Calculated properties

With r2SCAN+rVV10, we obtain for the mercury indium phosphide HgInP₂ in P-4m2 (face: (0 0 1)) a contribution of {001} to the surface area of the equilibrium crystal shape (ECS) of 0.0 %.